r2SCAN+rVV10 run on Rb2TiSb2Se6 (space group C2/m) finished: minimum Ti–Se interatomic distance = 2.59 Å, minimum Sb–Se interatomic distance = 2.83 Å, minimum Rb–Se interatomic distance = 3.38 Å
HSE06 run on CrGeS3 (space group P21/m) finished: theoretical band gap = 0.4 eV
r2SCAN run on hexagonal Ni7Pd (space group P-6m2, no. 187) finished: ⟨q_Bader⟩(Ni) = 0.05 e, ⟨q_Bader⟩(Pd) = -0.38 e
r2SCAN run on Ba2BiTcO6 (space group I4/m) finished: electron DOS effective mass = 4.4 mₑ, effective conduction band density of states (300 K) = 2.3e+20 per cm³, gap to the next-higher conduction band in the same spin channel = 0.76 eV, m_h = 6.2 mₑ, density of states effective mass of holes = 12 mₑ, effective density of states in the valence band at room temperature = 1.1e+21 per cm³
DD-RSH-CAM run on orthorhombic ZnInAlO4 (space group Cmcm, no. 63), Sn substituting for In finished: ε(+1/0) − E_v = 4.85 eV, E_c − ε(+1/0) = 0.03 eV
r2SCAN run on cubic Rh2CuSb (space group Fm-3m, no. 225) finished: R at λ = 450 nm = 37 %, R at λ = 550 nm = 44 %, R at λ = 633 nm = 56 %, R at λ = 650 nm = 57 %
r2SCAN run on tetragonal ZrZn2Sn (space group P4/mmm, no. 123) finished: unsigned quadrupole coupling constant (QCC) of Zn = 14.5 MHz, highest ν_NQR(Zn) = 4.03 MHz, electric field gradient V_zz at Sn = 19.1 ×10²¹ V/m², asymmetry parameter of the electric field gradient at Sn = 0.00
r2SCAN run on CdBe2Se3 (space group Fdd2) finished: root-mean-square displacement of selenium atoms along a at 298 K = 0.089 Å, RMS atomic displacement (Se, b axis, 298 K) = 0.087 Å, rms thermal displacement of Se atoms parallel to c at 298 K = 0.090 Å
r2SCAN run on cubic Nb6InSn (space group Pm-3, no. 200) finished: unscreened Drude plasma energy = 3.70 eV, lowest volume plasmon energy E_p = 19.56 eV, −ε′/ε″ (633 nm) = 0.08, solar energy absorption of an opaque layer = 39 %, visible light transmission (VLT) through a 10 nm film = 19 %, avg. Im ε_inter for λ from 800 to 2500 nm = 42
r2SCAN with HSE06 band edges run on orthorhombic Sn7GeO16 (space group Immm, no. 71), Sn antisite on the Ge site, growth conditions giving the lowest defect formation energy (remark: Its formation energy is below zero at every Fermi level, so either the crystal takes up this defect in bulk, or a competing phase that would limit it isn't listed) finished: formation energy for E_F in the middle of the band gap = -0.34 eV
r2SCAN+rVV10 run on amorphous Ge14S67Se19 (remark: a learned potential made the glass; this method failed its lab check; its conductivities tend to be low) finished: κ_AF(600 K) = 0.138 W/(m·K)
r2SCAN run on monoclinic Ta2V4In3C3 (space group C2/c, no. 15) finished: density of states at the Fermi level = 0.52 per eV per atom
r2SCAN run on rhombohedral MgCu3Ga3 (space group R-3, no. 148) finished: L* value = 77, a* = -1, CIELAB b* = -8, CIELAB chroma C* = 8
r2SCAN with HSE06 band edges run on BaSm2PtO5 (space group P4/mbm), Pt on Sm's site finished: number of unpaired electrons outside 4f shells in charge state +1 = 0.00, number of unpaired electrons outside 4f shells in charge state -1 = 0.00, number of unpaired electrons outside 4f shells in charge state -2 = 1, number of unpaired electrons outside 4f shells in charge state -3 = 0.00
r2SCAN run on orthorhombic Sc5AuSb2 (space group Pbam, no. 55) finished: net spin magnetisation including spin-orbit coupling = 1.53 μB per formula unit
rev-vdW-DF2 run on beta1-Cu3Al (space group Fm-3m) (remark: without LO-TO splitting) finished: ω_max(Γ) = 284 cm⁻¹
r2SCAN shifted to the HSE06 gap run on monoclinic CsAu2F7 (space group C2/c, no. 15) finished: lowest photon energy with direct absorption coefficient α_dir ≥ 1 μm⁻¹ = 4.20 eV, theoretical absorption onset relative to the band gap = 0.19 eV, lowest photon energy with direct absorption coefficient α_dir ≥ 10 μm⁻¹ = 5.05 eV, α at 589 nm (direct transitions only) = 0.00 per μm, η_max of an ideal 0.5 μm thick solar cell (direct transitions only) = 0.0 %
HLE17 run on monoclinic SnGeIn4Te8 (space group P2/m, no. 10) finished: electronic DOS in a window of about ±0.4 eV centered on the Fermi energy = 0.226 states/eV per atom
HSE06+SOC run on tetragonal ZrCuSiP (space group P4/nmm, no. 129) finished: intrinsic a-axis thermopower at 900 K = -16 μV K⁻¹, Seebeck tensor component S_cc at 600 K without doping = -3 μV K⁻¹, Seebeck tensor component S_cc at 900 K without doping = -5 μV K⁻¹
r2SCAN run on hexagonal Sc3Pd2Ag3 (space group P-62m, no. 189) finished: plasma frequency = 3.62 eV, √⟨v_F²⟩ = 3.43 ×10⁵ m/s, ρλ = 15.0 ×10⁻¹⁶ Ω m², minimum plasma frequency = 3.47 eV, largest principal plasma frequency = 3.89 eV, ρ × λ (best axis) = 14.4 ×10⁻¹⁶ Ω m²
r2SCAN+rVV10 with HSE06 band edges run on CaI2/MoSi2N4 bilayer finished: CBO (CaI2 − MoSi2N4) = 1.13 eV
r2SCAN+rVV10 run on monoclinic K3Ba2NpS6 (space group C2/m, no. 12), 237Np Mössbauer spectrum finished: Np isomer shift relative to NpAl2 = -19 mm/s
PET-OMat-S (machine-learned potential) run on Hf4Cr (space group I4/m) finished: cell volume per atom = 20 A^3/atom
r2SCAN run on V5Ta (space group P-62m) finished: cell volume per atom = 14 A^3/atom